{"formula": "Ga2Sc2AlN5", "sg": "R3m", "case": "at 9 GPa", "xc": "PBEsol", "lowest Γ-point phonon frequency excluding acoustic modes (imaginary reported as negative) [1/cm]": 111.6, "average ε∞": 8.959, "zero-frequency electronic refractive index (directional average)": 2.993}
{"formula": "ilmenite-type CuVO3", "sg": "R-3", "case": "+4.5% uniaxial strain along [0001], other dimensions held", "xc": "PBEsol", "strain-induced change in total energy [meV per atom]": 10.90, "uniaxial stress (tension positive) [GPa]": 8.505}
{"formula": "In2HfF6", "sg": "P-3m1", "xc": "r2SCAN+rVV10", "electron density-of-states effective mass [m0]": 1.1, "NC (300 K) [cm⁻³]": 2.8e+19, "splitting between the lowest and second-lowest conduction bands [eV]": 2.42, "valence-band hole effective mass [m0]": 0.32, "mdh* [m0]": 0.58, "effective valence band density of states (300 K) [cm⁻³]": 1.1e+19}
{"formula": "Y4PS2", "sg": "C2/m", "xc": "r2SCAN", "bulk modulus B [GPa]": 76}